DFT results

BaMn(BO3)2 in R-3, at 600 K
functional: r2SCAN+U
lattice thermal conductivity κ_L in the a direction: 4.3 W m-1 K-1
lattice contribution to the b-axis thermal conductivity: 4.3 W m-1 K-1
LTC along the c-axis: 1.5 W m-1 K-1